Computed values

With PET-OMAD-S+D3(BJ) (machine-learned potential), we obtain for CdZn₄Se₃Te₂ in R3m a volume of the unit cell (hexagonal axes) of 742.2 Å³ and a number of atoms in the cell of 30.